Within r2SCAN meta-GGA, AlGaO3 in R32, no. 155 is found to have a mh* (Fröhlich model) of 3.1 m₀ and a Frohlich mass (electron) of 0.34 m₀. zinc-blende CdTe in F-43m was studied in r2SCAN meta-GGA, where its mh* (Fröhlich model) equals 0.54 m₀ and its Frohlich mass (electron) equals 0.093 m₀. Within r2SCAN meta-GGA, AlGa3O6 in P-1, no. 2 is found to have a mh* (Fröhlich model) of 4.6 m₀ and a Frohlich mass (electron) of 0.31 m₀. Within r2SCAN meta-GGA, Ba2ZnWO6 in Fm-3m is found to have a mh* (Fröhlich model) of 1.2 m₀ and a Frohlich mass (electron) of 1.7 m₀.